At the r2SCAN+rVV10 level, K2PrI5 (space group Pnma) shows a main component Vzz of the EFG tensor at K of 0.57 ×10²¹ V/m², a K quadrupolar asymmetry parameter ηQ of 0.99, a magnitude of the K quadrupole coupling constant of 0.834 MHz and a highest ν_NQR(K) of 0.480 MHz.

According to r2SCAN+rVV10, Y3Sc3RuBi2 (space group P-62m) has a main component Vzz of the EFG tensor at Y of -4.61 ×10²¹ V/m², an Y quadrupolar asymmetry parameter ηQ of 0.31, a main component Vzz of the EFG tensor at Sc of 2.41 ×10²¹ V/m², a Sc quadrupolar asymmetry parameter ηQ of 0.38, a magnitude of the Sc quadrupole coupling constant of 12.8 MHz and a highest ν_NQR(Sc) of 2.71 MHz.

According to r2SCAN+rVV10, Rb3SrHg2Cl9 (space group P-3m1) has a main component Vzz of the EFG tensor at Sr of -2.15 ×10²¹ V/m², a Sr quadrupolar asymmetry parameter ηQ of 0.00, a magnitude of the Sr quadrupole coupling constant of 15.9 MHz and a highest ν_NQR(Sr) of 2.64 MHz.

According to r²SCAN, VFe5Pt6 (space group Cmmm) has a main component Vzz of the EFG tensor at V of -1.09 ×10²¹ V/m², a V quadrupolar asymmetry parameter ηQ of 0.40, a magnitude of the V quadrupole coupling constant of 1.37 MHz and a highest ν_NQR(V) of 0.288 MHz.

At the r²SCAN level, HfZr3C3N (space group R3m) shows a main component Vzz of the EFG tensor at Hf of 0.81 ×10²¹ V/m², a Hf quadrupolar asymmetry parameter ηQ of 0.00, a magnitude of the Hf quadrupole coupling constant of 66.4 MHz, a highest ν_NQR(Hf) of 14.2 MHz, a main component Vzz of the EFG tensor at N of -0.85 ×10²¹ V/m² and a N quadrupolar asymmetry parameter ηQ of 0.00.

According to r²SCAN, Pb2(IO3)(PO4) (space group P21/c) has a main component Vzz of the EFG tensor at P of 1.07 ×10²¹ V/m², a P quadrupolar asymmetry parameter ηQ of 0.73, a main component Vzz of the EFG tensor at I of -55.9 ×10²¹ V/m², an I quadrupolar asymmetry parameter ηQ of 0.10, a magnitude of the I quadrupole coupling constant of 930 MHz and a highest ν_NQR(I) of 278 MHz.

At the r²SCAN level, ScMnP (space group P-62m) shows a main component Vzz of the EFG tensor at Sc of -1.36 ×10²¹ V/m², a Sc quadrupolar asymmetry parameter ηQ of 0.54, a magnitude of the Sc quadrupole coupling constant of 7.21 MHz, a highest ν_NQR(Sc) of 1.50 MHz, a main component Vzz of the EFG tensor at Mn of 1.72 ×10²¹ V/m² and a Mn quadrupolar asymmetry parameter ηQ of 0.04.

At the r²SCAN level, YPt2Zn (space group Pnma) shows a main component Vzz of the EFG tensor at Y of -2.84 ×10²¹ V/m², an Y quadrupolar asymmetry parameter ηQ of 0.06, a main component Vzz of the EFG tensor at Zn of 5.41 ×10²¹ V/m², a Zn quadrupolar asymmetry parameter ηQ of 0.27, a magnitude of the Zn quadrupole coupling constant of 15.9 MHz and a highest ν_NQR(Zn) of 4.72 MHz.

At the r²SCAN level, LaRh2GeSi (space group I4mm) shows a main component Vzz of the EFG tensor at Ge of 4.43 ×10²¹ V/m², a Ge quadrupolar asymmetry parameter ηQ of 0.00, a magnitude of the Ge quadrupole coupling constant of 21.0 MHz, a highest ν_NQR(Ge) of 3.50 MHz, a main component Vzz of the EFG tensor at Si of 2.83 ×10²¹ V/m² and a Si quadrupolar asymmetry parameter ηQ of 0.00.

According to r²SCAN, HfTa2Ru (space group Immm) has a main component Vzz of the EFG tensor at Hf of 8.58 ×10²¹ V/m², a Hf quadrupolar asymmetry parameter ηQ of 0.06, a magnitude of the Hf quadrupole coupling constant of 699 MHz, a highest ν_NQR(Hf) of 150 MHz, a main component Vzz of the EFG tensor at Ta of -9.51 ×10²¹ V/m² and a Ta quadrupolar asymmetry parameter ηQ of 0.30.

According to r²SCAN, CsRbBi2O4 (space group C2) has a main component Vzz of the EFG tensor at Cs of -9.78 ×10²¹ V/m², a Cs quadrupolar asymmetry parameter ηQ of 0.97, a magnitude of the Cs quadrupole coupling constant of 0.811 MHz, a highest ν_NQR(Cs) of 0.156 MHz, a main component Vzz of the EFG tensor at Rb of -5.46 ×10²¹ V/m² and a Rb quadrupolar asymmetry parameter ηQ of 0.61.